First-principles data

NbRu in R-3m, no. 166 was studied in r2SCAN, where its cell volume (hexagonal axes) equals 95.10 Å³ and its number of atoms in the cell equals 6. ScNi2Zn in Immm, no. 71 was studied in r²SCAN+rVV10, where its cell volume equals 105.7 Å³ and its number of atoms in the cell equals 8. Within PBE, MoV3O8 in Cm is found to have a cell volume of 288.5 Å³, a number of atoms in the cell of 24 and a volume per atom of 12.02 Å³. Within PBEsol, ScAl5N6 in P31m, no. 157 is found to have a cell volume of 132.0 Å³ and a number of formula units Z of 1. Within r2SCAN, Ti2Si5 in I4/mmm, no. 139 is found to have a cell volume of 217.8 Å³, a number of formula units Z of 2 and a volume per atom of 15.56 Å³. Within PBEsol, ZrCu2Hg in Fm-3m, no. 225 is found to have a cell volume of 253.3 Å³ and a number of formula units Z of 4. sodium trifluoroberyllate (NaBeF3) in Pm-3m, no. 221 was studied in PBE0, where its cell volume (Z = 1) equals 43.65 Å³ and its volume per atom equals 8.730 Å³. Within PBE, B2 YAu is found to have a cell volume of 46.79 Å³ and a number of formula units Z of 1. LiS2 in Pa-3, no. 205 was studied in LDA, where its cell volume equals 201.7 Å³, its number of formula units Z equals 4 and its volume per atom equals 16.81 Å³. Mg3Zn3P4 in P-43m, no. 215 was studied in MACE-MPA-0 (machine-learned potential), where its cell volume equals 199.3 Å³ and its number of formula units Z equals 1. Na2Mn3O7 in P-1, no. 2 was studied in r²SCAN+U, where its cell volume equals 274.6 Å³, its number of atoms in the cell equals 24 and its volume per atom equals 11.44 Å³. Within PBE+D3(BJ), AlInGa2P4 in I-42m, no. 121 is found to have a cell volume of 348.7 Å³ and a number of formula units Z of 2. Ba3Ge2Se2 in Amm2 was studied in r²SCAN+rVV10, where its cell volume equals 1018 Å³ and its number of atoms in the cell equals 28. Within PET-MAD-S 1.6 (machine-learned potential), Rb2WClI4Br in I4mm is found to have a cell volume of 669.1 Å³, a number of atoms in the cell of 18 and a volume per atom of 37.17 Å³. Within r2SCAN, LiYCu2P2 in P-3m1, no. 164 is found to have a cell volume of 89.70 Å³ and a number of formula units Z of 1. HfTa2Zr3GaBi2 in Amm2, no. 38 was studied in AM05, where its cell volume equals 375.6 Å³, its number of formula units Z equals 2 and its volume per atom equals 20.87 Å³. alpha-tantalum was studied in r2SCAN, where its cell volume equals 36.21 Å³ and its number of atoms in the cell equals 2. Within PET-MAD-S 1.6 (machine-learned potential), TiNbAlC in P63mc is found to have a cell volume (8 atoms) of 112.9 Å³. Within optB88-vdW, LaPt5P in P4/mmm is found to have a cell volume of 125.3 Å³, a number of atoms in the cell of 7 and a volume per atom of 17.90 Å³. MgZn2O3 in Cmc21, no. 36 was studied in RPBE, where its cell volume (Z = 4) equals 306.6 Å³ and its volume per atom equals 12.78 Å³. Within PBEsol, CdSbS2Br in C2/m, no. 12 is found to have a cell volume (20 atoms) of 477.6 Å³. Within r2SCAN, K2BaNpF8 in I-4m2, no. 119 is found to have a cell volume of 421.0 Å³ and a number of formula units Z of 2. Within r²SCAN+rVV10, Hg3Cd8TcTe12 in P1, no. 1 is found to have a cell volume (24 atoms) of 828.2 Å³ and a volume per atom of 34.51 Å³. Sc3Pd4Zn2 in C2/m, no. 12 was studied in HISS+SOC, where its cell volume (18 atoms) equals 305.5 Å³ and its volume per atom equals 16.97 Å³.